Simulation summary

We ran r²SCAN+rVV10 on CuN2O6 (P2_1/c) and found that its cell volume is 208.4 Å³, its number of atoms in the cell is 18 and its volume per atom is 11.58 Å³.
When BiSrKTeO6 (P2_1) is calculated with r2SCAN meta-GGA, the volume of the conventional unit cell (Z = 2) is 294.2 Å³.
When AgCu3O4 (Pmmm) is calculated with SevenNet-l3i5 (machine-learned potential), the cell volume (8 atoms) is 95.99 Å³.
We ran PET-OMat-S (machine-learned potential) on Zr2VRh3 (Immm) and found that its cell volume is 203.4 Å³, its number of formula units Z is 2 and its volume per atom is 16.95 Å³.
When GaAs is calculated with DFT (PBEsol), the unit cell volume is 181.2 Å³ and the number of formula units Z is 4.
We ran PET-MAD-S 1.6 (machine-learned potential) on CdTe and found that its unit cell volume (Z = 4) is 281.6 Å³.
When CaAuZn2Sn (I4mm) is calculated with vdW-DF-C09 (remark: doubtful: it relaxed to a cell whose proportions differ from the given one's by over 8%), the unit-cell volume (10 atoms) is 209.0 Å³ and the volume per atom is 20.90 Å³.
When ordered Ta0.5Nb0.5W6 (Cmmm) is calculated with r2SCAN meta-GGA, the unit cell volume is 453.9 Å³ and the number of atoms in the cell is 28.
We ran DFT-LDA on NaZnAs (P4/nmm) and found that its volume of the unit cell (Z = 2) is 114.2 Å³ and its volume per atom is 19.04 Å³.
When V2Ru3In (P4/mmm) is calculated with HSE06 hybrid DFT, the cell volume V is 86.56 Å³ and the number of atoms in the cell is 6.
When AlGa2B2P5 (R3m) is calculated with r2SCAN meta-GGA, the cell volume (hexagonal axes) is 1007 Å³ and the number of atoms in the cell is 60.
When HgBeTe2 (I-42d) is calculated with r²SCAN+rVV10, the unit cell volume (Z = 12) is 1337 Å³ and the volume per atom is 27.86 Å³.
We ran r2SCAN meta-GGA on FeCrNa6Si2C2O14 (Pm) (remark: not the ground state) and found that its cell volume (Z = 1) is 298.2 Å³.
When SnGeSSe3 (P3m1) is calculated with PET-OMat-S+D3(BJ) (machine-learned potential), the unit-cell volume (6 atoms) is 139.7 Å³.
When PdMgI4 (P-1) is calculated with DFT-LDA, the cell volume V is 188.7 Å³ and the number of formula units Z is 1.
When Li2NaPH2 (Pmc2_1) is calculated with r2SCAN meta-GGA, the conventional cell volume (12 atoms) is 156.7 Å³ and the volume per atom is 13.06 Å³.
We ran r2SCAN meta-GGA on Al3Ti2 (Fdd2) and found that its volume of the unit cell is 640.3 Å³, its number of atoms in the cell is 40 and its volume per atom is 16.01 Å³.
When La3Ti2O7 (I4/mmm) is calculated with r2SCAN meta-GGA, the unit cell volume is 316.1 Å³ and the number of formula units Z is 2.
When NaVSb (Pmma) is calculated with r2SCAN meta-GGA, the cell volume (12 atoms) is 290.8 Å³ and the volume per atom is 24.23 Å³.
When Ti2LuNdO7 (Ima2) is calculated with r²SCAN+U, the cell volume is 531.1 Å³ and the number of atoms in the cell is 44.
When ordered W0.6Mo0.4N (Cm) is calculated with DFT (PBEsol), the conventional cell volume is 200.7 Å³, the number of atoms in the cell is 20 and the volume per atom is 10.04 Å³.
We ran rev-vdW-DF2 on CdClI (P-1) and found that its volume of the conventional unit cell is 183.1 Å³ and its number of formula units Z is 2.
We ran r2SCAN meta-GGA on ZnCdSeTe (P3m1) and found that its unit cell volume is 115.0 Å³, its number of formula units Z is 1 and its volume per atom is 28.74 Å³.
We ran rev-vdW-DF2 on Sb2AsTe2 (C2/m) and found that its volume of the conventional unit cell (20 atoms) is 597.7 Å³.